First-principles data

Ru5Si3 [Pbam] was studied in DFT (r2SCAN), where its resistivity at 300 K (a) equals 100 μΩ cm, its resistivity at 300 K (b) equals 120 μΩ cm and its resistivity at 300 K (c) equals 47 μΩ cm.
Within DFT (r2SCAN), the Ba-Zn compound BaZn3 [Pmmn] is found to have a resistivity at 300 K (a) of 28 μΩ cm, a resistivity at 300 K (b) of 35 μΩ cm and a resistivity at 300 K (c) of 210 μΩ cm.
Zr3Ga5 [Cmcm] was studied in DFT (r2SCAN), where its resistivity at 300 K (a) equals 48 μΩ cm, its resistivity at 300 K (b) equals 43 μΩ cm and its resistivity at 300 K (c) equals 32 μΩ cm.
ScRhSi2 (scandium rhodium silicide) [Pnma] was studied in DFT (r2SCAN), where its resistivity at 300 K (a) equals 47 μΩ cm, its resistivity at 300 K (b) equals 22 μΩ cm and its resistivity at 300 K (c) equals 140 μΩ cm.
MnCu3 [Pm-3m] was studied in DFT (PBEsol), where its resistivity at 300 K (a) equals 13 μΩ cm and its resistivity at 300 K (c) equals 21 μΩ cm.